DFT results

| formula | space group | system | functional | remark | result |
|---|---|---|---|---|---|
| HI8 | #2 | - | r2SCAN+rVV10 | - | states at the Fermi level 0.26 per eV per atom |
| TlV(SO4)2 | P-3 | - | r2SCAN+U | - | effective density of valence states at 300 K 5.7e+20 per cm³; distance to the next valence band of its spin 0.11 eV; distance to the valence top of the other spin 1.25 eV |
| Hf3TaC4 | #65 | - | r2SCAN | - | resistivity times mean free path along worst axis 14.7 ×10⁻¹⁶ Ω m² |
| Sc2V4Fe3C3 | #15 | - | r2SCAN | - | electrons per atom (filled shells, C 2p) 3.3; band centre from the Fermi level (filled shells, C 2p) -3.88 eV |
| ZnHg4Se2Te3 | #119 | - | PET-MAD-S 1.6 (machine-learned potential) | - | volume 31.7 Å³ per atom |
| C16H12N2O | P21 | - | r2SCAN+rVV10 | - | field gradient Vzz (O) -16.6 ×10²¹ V/m²; field gradient's asymmetry (O) 0.09; quadrupole coupling size (O) 10.3 MHz; highest NQR line (O) 3.08 MHz |
| FePdGa3 | #156 | - | r2SCAN | - | energy of formation -0.25 eV per atom |
| Cd2SeTe | I-42d | (110) surface, 6.7 Å film | HSE06 | - | surface electron affinity 3.69 eV |
| DyRhIn5 | #123 | - | r2SCAN | - | reflectance (450 nm) 60 %; reflectance (550 nm) 58 %; reflectance (633 nm) 59 %; reflectance (650 nm) 59 % |
| Cs3ErTe3 | #12 | - | PBEsol, with the gap widened to HSE06's | 4f levels left out | electronic permittivity with the gap widened to HSE06's 3.6; static permittivity with the gap widened to HSE06's 7.6 |
| Ti4Sb2AsP | #164 | - | r2SCAN | - | electrons per atom (filled shells, As 4s) 1.6; band centre from the Fermi level (filled shells, As 4s) -11.94 eV; electrons per atom (filled shells, As 4p) 3.9; band centre from the Fermi level (filled shells, As 4p) -3.96 eV; electrons per atom (filled shells, P 3p) 3.9; band centre from the Fermi level (filled shells, P 3p) -4.02 eV |
| Sn2O(SO4) | P-421c | C on O's site, site 8e at 0.17 0.19 0.65 | r2SCAN with HSE06 band edges | - | zero phonon line (electron capture at charge -1) 2.33 eV; relaxation energy (electron capture at charge -1) 1.04 eV; mean phonon energy (electron capture at charge -1) 62 meV; classical barrier to nonradiative capture (electron capture at charge -1) 0.40 eV; emission peak if radiative (electron capture at charge -1) 1.29 eV; emission width at 300 K (electron capture at charge -1) 0.66 eV |
| InAlN2 | #122 | at 300 K | r2SCAN | - | cubic forces at classical thermal displacements percent of harmonic 14; four phonon percent of heat carrying phonons scattering 3; tunnelling percent of conductivity 0.00 |
| FeV2O6 | #12 | at 600 K | r2SCAN+U | - | lattice thermal conductivity 2.7 W/(m K); isotopically pure lattice thermal conductivity 2.7 W/(m K); lattice thermal conductivity in 100 nm grains 2.6 W/(m K); lattice thermal diffusivity 0.83 mm²/s; isochoric heat capacity 3.32 MJ/(m³ K); heat capacity weighted anharmonic linewidth percent of frequency 7.0 |
| Sc2GeTe4 | #12 | point defect Li_Ge | a hydrogen-like model (on r2SCAN+rVV10's band mass) | a hydrogen-like estimate | defect's acceptor level, above the valence-band top 0.00 eV; defect's deepest level, from the nearer band edge 0.00 eV |
| Ca2AgAu | Amm2 | - | r2SCAN | - | colour CIELAB (L*) 81; colour CIELAB (a*) 3; colour CIELAB (b*) 0.00; colour CIELAB (C*) 3 |
| CsTiPSe5 | #2 | - | r2SCAN+rVV10 | - | quadrupole coupling size (Ti) 15.8 MHz; highest NQR line (Ti) 3.32 MHz; field gradient Vzz (P) -1.97 ×10²¹ V/m²; field gradient's asymmetry (P) 0.79 |
| ZnInN | #129 | - | PBEsol | - | volume 15.1 Å³ per atom |
| V6Ru5Pt | #65 | - | r2SCAN | - | plasma frequency 4.24 eV; rms Fermi velocity 3.16 ×10⁵ m/s; resistivity times mean free path 9.92 ×10⁻¹⁶ Ω m²; lowest plasma frequency 3.82 eV; highest plasma frequency 4.50 eV; resistivity times mean free path along best axis 8.64 ×10⁻¹⁶ Ω m² |
| strontium molybdate(VI) | #14 | point defect H_i | r2SCAN with HSE06 band edges | - | transition level above valence band (+1/0) 4.30 eV; transition level below conduction band (+1/0) 1.45 eV; transition level above valence band (0/-1) 4.58 eV; transition level below conduction band (0/-1) 1.16 eV |
| CrGeRuO6 | #102 | - | r2SCAN+U | - | field gradient Vzz (Cr) -0.60 ×10²¹ V/m²; field gradient's asymmetry (Cr) 0.56; quadrupole coupling size (Cr) 2.19 MHz; highest NQR line (Cr) 1.15 MHz; field gradient Vzz (Ge) -2.63 ×10²¹ V/m²; field gradient's asymmetry (Ge) 0.50 |
| Pd3Pt4In | I4/mmm | - | r2SCAN | - | resistivity times mean free path along worst axis 16.3 ×10⁻¹⁶ Ω m²; spin polarisation of current -1 % |
| ScSiTe3 | #162 | point defect Br_Te, in the growth that favours it most | r2SCAN+rVV10 with HSE06 band edges | - | formation energy with Fermi level in mid gap 0.90 eV |
| MgCu2Ga3 | #71 | - | r2SCAN | - | nearest neighbours (Cu–Ga) 2.42 Å; nearest neighbours (Mg–Cu) 2.75 Å |
| Fr3CoO3 | #11 | - | HSE06 | - | calculated band gap 3.17 eV |
| Sr2Cu3Ga | #69 | - | r2SCAN | - | width of hyperbolic range 0.00 eV; mean interband ε2 from 800 to 2500 nm 35 |
| AgMnS2 | #2 | - | r2SCAN | - | electron density of states mass 0.80 m_e; effective density of conduction states at 300 K 1.8e+19 per cm³; distance to the next conduction band of its spin 1.56 eV; hole mass 0.76 m_e; hole density of states mass 1.3 m_e; effective density of valence states at 300 K 3.8e+19 per cm³ |
| La5Ag2N2 | #46 | - | r2SCAN+rVV10 | - | plasma frequency 1.80 eV; rms Fermi velocity 2.18 ×10⁵ m/s; resistivity times mean free path 36.1 ×10⁻¹⁶ Ω m²; lowest plasma frequency 1.40 eV; highest plasma frequency 2.15 eV; resistivity times mean free path along best axis 27.8 ×10⁻¹⁶ Ω m² |
| Na2HOCl | #11 | - | r2SCAN+D3(BJ)-ATM | - | volume 14.7 Å³ per atom |
| Sr2VO(PO4)2 | #9 | - | r2SCAN+U | - | spontaneous polarisation 17.0 μC/cm²; switching barrier upper bound 5.8 meV/atom |
| CsBe2SbBr8 | R-3 | - | r2SCAN+rVV10 | - | electron density of states mass 5.9 m_e; effective density of conduction states at 300 K 3.6e+20 per cm³; distance to the next conduction band 0.00 eV; hole mass 3.0 m_e; hole density of states mass 9.3 m_e; effective density of valence states at 300 K 7.1e+20 per cm³ |
| Yb2BiO2(AsO4) | #36 | - | HSE06 | - | calculated least direct gap 0.90 eV |